First-principles data

We ran r2SCAN+SOC on Na3AgSn2O6 (space group C2/m) and found that its valence-band spin splitting is 0.00 meV, its valence-band spin-splitting constant is 0.00 eV Å, its conduction band spin-splitting energy is 0.00 meV and its spin-splitting coefficient α for conduction electrons is 0.00 eV Å. When Ta2AuZn (space group Cmm2) is calculated with HSE06, the DOS within ~0.2 eV of E_F is 0.494 states/eV per atom and the mean Fermi velocity ⟨v_F⟩ is 5.466 10⁵ m/s. We ran r2SCAN+rVV10 on rhombohedral Cd₃GeCl₈ (space group R-3m, No. 166) and found that its conduction-band effective mass is 0.45 m_e. Experimentally, WS2 (2H, P63/mmc) has a band gap of 1.4 eV (bulk, indirect). We ran r2SCAN+rVV10 on orthorhombic WS₂ (space group Pnnm, No. 58) and found that its calculated E_g is 0.0 eV. We ran r2SCAN on Ba3(PSe4)(PO4) (space group P-1) (remark: without LO-TO splitting) and found that its ω_max(Γ) is 1061 cm^-1. We ran r2SCAN on the (100) surface of La2MgZnSe5 (space group Cmc21) (ending in La2MgZnSe5 over La2MgZnSe5, from the bulk band edges) and found that its E_vac − E_CBM is 3.4 eV. When a Mg_Li center in Na3As-type Li₃P (Wyckoff 4f, x = 1/3, y = 2/3, z = 0.58) is calculated with HSE06, the (+1/0) thermodynamic transition level above the valence band edge is 1.27 eV and the donor ionization energy (+1/0) is 0.04 eV. When trigonal Sn₃As₂Se₆ (space group P-3, No. 147) is calculated with LAK, the calculated minimum vertical band gap is 0.717 eV. When the (100) surface of C5H9ErN2O8 (space group C2221) (ending in half a plane of H6C4 over 2 H) is calculated with r2SCAN+rVV10 (remark: 4f levels left out), the filled surface-state position with respect to the VB maximum is 0.57 eV, the E_CBM − E_SS (lowest unoccupied surface state) is 0.14 eV and the mean tensile surface stress (τ_11 + τ_22)/2 is 0.1 N/m. When trigonal Re₂SSeTe₂ (space group P3m1, No. 156) is calculated with mTASK (remark: doubtful), the magnetic moment per atom is 0.3 μ_B/atom. When Sr hopping between interstitial positions in trigonal SrBi₂O₆ (space group P-31m, No. 162) (ion charge: 2, path: the easiest) is calculated with r2SCAN on a learned potential's paths, the activation energy for migration is 1.04 eV. When Sc2Mn3Ni (space group C2/m) is calculated with r2SCAN, the stiffness coefficient c46 is 11.9 GPa.